DFT results

| Formula | Symmetry | Method | Result |
|---|---|---|---|
| Ag2RuW | Amm2, No. 38 | rev-vdW-DF2 | cell volume V 255.9 Å³; number of atoms in the cell 16 |
| VLaSb3 | Pbcm, No. 57 | r2SCAN+rVV10 | volume of the unit cell 517.4 Å³; number of formula units Z 4 |